Calculated properties

At the PET-MAD-S 1.6 (machine-learned potential) level, AgAuSn in R-3m shows a shear modulus (Hill average) of 11.10 GPa, a Young's modulus (Hill average) of 31.48 GPa, an energy relative to the F-43m structure of 38.52 meV/atom, a Poisson's ratio (Hill average) of 0.418, a longitudinal speed of sound in a polycrystal of 2.709 km/s and a transverse speed of sound in a polycrystal of 1.014 km/s.
At the r²SCAN level, Mg3Zr2In3 in Pmmm shows an absorption of a small sphere in water (400 to 700 nm) of 15 μm²/μm³ and an absorption of a small sphere in water (700 to 1350 nm) of 5.4 μm²/μm³.
At the r2SCAN+U level, FeCrV2O8 in C2/m shows a bulk modulus of 156 GPa.
At the r²SCAN level, BaMg2Zn3 in Cmcm shows a permittivity at 633 nm (ε1) of -11 and a permittivity at 633 nm (ε2) of 23.
According to r2SCAN+rVV10, C14H9Cu2N5S2 in P2_1 has an exfoliation energy of 26.2 meV/Å², an exfoliation energy of 33 meV/atom, an exfoliation energy without relaxing the layer of 34.5 meV/Å² and a layer ionisation energy of 3.12 eV.
According to r2SCAN+rVV10, a (110)-oriented surface of NF3 in I-43m (remark: perhaps lowered by a distortion) has a surface energy of 0.05 J/m².
According to rVV10, Zr2TaSe4Te2 in P3m1 has a lowest optical phonon at the zone centre (negative if imaginary) of 19.80 cm⁻¹.
At the GGA-PBEsol level, Cs2TiF4Cl2 in C2/m (remark: doubtful) shows a volume of 26.5 Å³ per atom.
According to r²SCAN, Ba4Sn3O10 in I4/mmm has a calculated band gap of 2.20 eV.
At the r2SCAN+rVV10 level, ordered NaHg0.5Zn0.5Br3 in R32 shows a volume of 29.7 Å³ per atom.
According to r²SCAN, MgIr4Al3 in P4/mmm has an elastic constant (C11) of 416 GPa, an elastic constant (C12) of 136 GPa, an elastic constant (C13) of 140 GPa, an elastic constant (C33) of 395 GPa, an elastic constant (C44) of 140 GPa and an elastic constant (C66) of 135 GPa.
At the r2SCAN+D4 level, V2(OH)2C in C2/m shows a formation energy of -1.23 eV per atom.